First-principles data

1. BaCa2Zn2Si2 in R-3m: r2SCAN meta-GGA formation energy -0.39 eV/atom
2. ordered Ca2AsCl0.5I0.5 in R-3m: r2SCAN meta-GGA formation energy -1.82 eV/atom
3. Mg4La4ZnCd3In4 in P-43m: r2SCAN+D3(BJ)+SOC formation energy -0.45 eV/atom
4. C13H14N6O3 in P-1: r2SCAN+rVV10 formation energy -0.06 eV/atom
5. gahnite (zinc aluminate): r2SCAN+rVV10 formation energy -2.96 eV/atom [observed: formation enthalpy -493.6 kcal/mol (gahnite, 298 K)]
6. TiAg8 in I4/mmm: vdW-DF-cx (remark: doubtful: it includes the strain energy of another functional's geometry) formation energy 0.07 eV/atom
7. Ir5 Mg1 Sc6 in Immm: r2SCAN meta-GGA formation energy -0.97 eV/atom
8. C4 Nb4 Ti1 in I4/m: OFR2 (remark: doubtful: it includes the strain energy of another functional's geometry) formation energy -0.77 eV/atom